DFT results

La3AlO (Pm-3m, #221)
functional: MACE-MPA-0 (machine-learned potential)
longitudinal acoustic velocity (polycrystalline average): 4.449 km/s
aggregate shear-wave velocity VS: 2.492 km/s
Debye temperature from elastic constants: 280.9 K

InAl2Ga3N6 (P1)
functional: PET-OMAD-S (machine-learned potential)
longitudinal acoustic velocity (polycrystalline average): 7.401 km/s
aggregate shear-wave velocity VS: 4.126 km/s
Debye temperature from elastic constants: 603.1 K

Si4CSnGe2 (Cm, #8)
functional: PBEsol
longitudinal acoustic velocity (polycrystalline average): 5.784 km/s
aggregate shear-wave velocity VS: 3.153 km/s
Debye temperature from elastic constants: 390.3 K